Crystal; Space group; System; Method; Work function [eV]
La4Pt2Bi; Cmcm, no. 63; (001)-oriented surface, LaBi termination above La; DFT (r2SCAN); 2.86
Sc6Se2S; P21/c, no. 14; (10-4)-oriented surface, Se termination above Sc; DFT (r2SCAN); 3.31
cubic Laves phase LaMg2; -; (110)-oriented surface, LaMg termination above Mg; DFT (r2SCAN); 3.10
Ti5Mn4Fe; P4/mmm, no. 123; (001)-oriented surface, Mn termination above Ti, Mn, Ti and Fe; DFT (r2SCAN); 3.64
HfZr3O; Pm-3m, no. 221; (100)-oriented surface, HfZr termination above Zr2O; DFT (r2SCAN); 4.02
V2NiSi2; C2/m, no. 12; (001)-oriented surface, 22.8 Å thick; HSE03; 4.21
ScTi4Mn2; I4/mmm, no. 139; (101)-oriented surface; DFT-PBEsol; 3.61
Cu8As; I4/mmm, no. 139; (111)-oriented surface; DFT (r2SCAN); 4.56
Cu3SnF8; C222, no. 21; (101)-oriented surface, CuF2 termination above CuSnF4; DFT (r2SCAN); 5.46
CaYPt4Sn2; P-6m2, no. 187; (11-20)-oriented surface, 4.5 Å thick; DFT-PBEsol; 3.85
Ru7IrO16; Immm, no. 71; (011)-oriented surface, a half layer of Ru termination above O, RuO2, O, Ru, O, RuO2, O, Ru, O and IrO2; DFT (r2SCAN); 4.99
Ba3SnO; Imma, no. 74; (011)-oriented surface, a half layer of O termination above Ba; r2SCAN+rVV10; 2.55